When a-Si11C76H13 (ρ = 2.675 g/cm³) is calculated with r²SCAN+rVV10 (remark: a learned potential made the glass; this method failed its lab check; its conductivities tend to be low), the κ_AF(600 K) is 2.01 W/(m·K). We ran r²SCAN+rVV10 on hafnium zirconium aluminum oxynitride glass (Hf0.5Zr0.34Al0.16O1.326N0.396) (remark: a learned potential made the glass; this method failed its lab check; its conductivities tend to be low) and found that its κ_AF(100 K) is 0.403 W/(m·K), its κ_AF(150 K) is 0.567 W/(m·K), its κ_AF(200 K) is 0.692 W/(m·K), its κ_AF(250 K) is 0.784 W/(m·K), its κ_AF(400 K) is 0.933 W/(m·K) and its κ_AF(500 K) is 0.980 W/(m·K). We ran r²SCAN+rVV10 on silicon aluminum oxynitride glass (Si0.66Al0.34O0.915N0.61) (remark: a learned potential made the glass; this method failed its lab check; its conductivities tend to be low) and found that its κ_AF(600 K) is 1.46 W/(m·K). We ran r²SCAN+rVV10 on Sn0.63Ga0.22Zn0.15Ox glass (remark: a learned potential made the glass; this method failed its lab check; its conductivities tend to be low) and found that its κ_AF(100 K) is 0.444 W/(m·K), its κ_AF(150 K) is 0.597 W/(m·K), its κ_AF(200 K) is 0.704 W/(m·K), its κ_AF(250 K) is 0.778 W/(m·K), its κ_AF(400 K) is 0.895 W/(m·K) and its κ_AF(500 K) is 0.931 W/(m·K).